{"compound": "C5H9AuBr3N", "space_group": "Pnma, orthorhombic", "method": "r²SCAN+rVV10", "energy above the ground-state hull [meV per atom]": 183, "cohesive energy of the solid [eV atom⁻¹]": 3.94, "crystal density [g/cc]": 3.25, "E_form (SOC) [eV atom⁻¹]": -0.124}